Mg2SnGeO6 (R3, no. 146) by r2SCAN+D3(BJ) (remark: doubtful: it includes the strain energy of another functional's geometry) → energy of mixing from MgGeO3 and MgSnO3 in the R-3 structure 11.89 meV/atom